Simulation summary

According to r2SCAN, Pt₁₀MoTa₅ [Immm, orthorhombic] has a conventional cell volume of 505.3 Å³, a number of formula units Z of 2 and a volume per atom of 15.79 Å³.
At the SevenNet-l3i5 (machine-learned potential) level, InNO₄ [P3₂21, trigonal] shows a unit cell volume (Z = 3) of 193.1 Å³.